First-principles data

Formula & Space group & Case & Method & Remark & Result \\
\hline
Ti8Zn & I4/mmm, tetragonal & - & DFT-r2SCAN & - & width of the hyperbolic frequency range 0.00 eV; interband ε_2 averaged over 800–2500 nm 49 \\
AgGe2AsSe6 & C2/c & - & r2SCAN+rVV10 & - & arsenic electric field gradient (V_zz) -9.86 ×10²¹ V/m²; EFG asymmetry parameter η at the As site 0.20; absolute value of eQV_zz/h at the arsenic nucleus 74.2 MHz; highest NQR transition frequency for As 37.3 MHz \\
BeGePAs & I212121, orthorhombic & - & DFT-PBEsol & doubtful & mean electronic dielectric constant ε_∞ 11.87; zero-frequency electronic refractive index (directional average) 3.445 \\
Sr2ZrO4 & Pbam, orthorhombic & Li at the Sr position & r2SCAN with HSE06 band edges & - & zero-phonon line for electron capture in charge state 0 4.07 eV; E_rel (e⁻ capture at q = 0) 1.32 eV; mean phonon energy of the q → q − 1 electron-capture transition with q = 0 45 meV; lower bound on the HR factor for electron capture at charge 0 29.1; classical barrier height E_b for radiationless electron capture at defect charge 0 1.42 eV; free-to-bound emission peak (radiative electron capture, initial q = 0) 2.75 eV \\